Computed values

CuC2N3 in Pnma, -2% biaxial strain in the (001) plane
functional: HSE06
remark: doubtful: it relaxed to a cell whose proportions differ from the given one's by over 8%
calculated band-gap energy: 4.64 eV

RbLiMgBr4 in P21/m
functional: r2SCAN+rVV10
electron effective mass m*: 0.37 m0